Computed values

Calculations on SnGe3 (space group P3m1, No. 156) with GFN1-xTB (tight binding) yield a volume of the conventional unit cell of 210.1 Å³ and a number of formula units Z of 2.